Computed values

r2SCAN+D3(BJ) predicts that HfZr3O8 (P-42m) (-3% biaxial strain in the (110) plane) has a static dielectric constant of 34.7.
GGA-PBE predicts that CaMg3F8 (Pm-3m, no. 221) has a static dielectric constant of 13.2.
r2SCAN meta-GGA gives c-In2O3 a static dielectric constant of 10.5.
r2SCAN meta-GGA predicts that Cu3VSe4 (Pmn21, no. 31) has a static dielectric constant of 11.5.
r2SCAN meta-GGA gives TaBO4 (I41/a, no. 88) a static dielectric constant of 17.6.
r2SCAN+D4 predicts that Y2AsO3F3 (P-1, no. 2) has a static dielectric constant of 7.7.
r2SCAN+rVV10 gives TlSbP2Se6 (P21) a static dielectric constant of 19.5.
r2SCAN meta-GGA predicts that Ca2TiO4 (Pmc21, no. 26) has a static dielectric constant of 69.4.
GGA-PBEsol predicts that CdZnSSe (Pmc21) (+2.4% uniaxial strain along [010], other dimensions held) (remark: doubtful) has a static dielectric constant of 10.6.
GGA-PBEsol predicts that BaF2 (Pnma, no. 62) (lattice fixed to that of PbF2) has a static dielectric constant of 8.7. In the lab, unstrained BaF2 (fluorite, Fm-3m) shows a static permittivity of 7.32 (298 K).
GGA-PBE predicts that Li2PdH4 (I4/mmm, no. 139) ((001) plane strained biaxially by +3%, remaining dimensions unchanged) has a static dielectric constant of 10.9.
r2SCAN meta-GGA gives CeP2O7 (Pca21, no. 29) a static dielectric constant of 9.3.
r2SCAN meta-GGA gives ReSeS (F-43m, no. 216) a static dielectric constant of 13.6.
GGA-PBE gives ordered Ge0.5Si0.5O2 (F-43m, no. 216) a static dielectric constant of 4.4.
GGA-PBEsol predicts that NaReO4 (I41/a, no. 88) has a static dielectric constant of 7.7.
r2SCAN+rVV10 gives LiGeBr3 (R-3) a static dielectric constant of 20.7.
GGA-PBEsol predicts that MgO (biaxially strained by +2.4% in the (001) plane) has a static dielectric constant of 11.8. In the lab, unstrained MgO (periclase, Fm-3m) shows a static permittivity of 9.8.
GGA-PBEsol gives SnGe2C3 (Imm2) a static dielectric constant of 12.1.
r2SCAN meta-GGA gives BeB2Se4 (Pc, no. 7) a static dielectric constant of 8.1.
GGA-PBE gives Pb2HfTiO6 (P4mm, no. 99) a static dielectric constant of 106.8.
r2SCAN meta-GGA gives Li2TlSb (Fm-3m) a static dielectric constant of 146.8.
r2SCAN+rVV10 predicts that ZrTi2S6 (C2/m, no. 12) has a static dielectric constant of 71.3.
r2SCAN+rVV10 gives NaGaTe2 (I4/mcm, no. 140) a static dielectric constant of 16.2.
r2SCAN meta-GGA predicts that TlLaF4 (P4/mmm, no. 123) has a static dielectric constant of 14.0.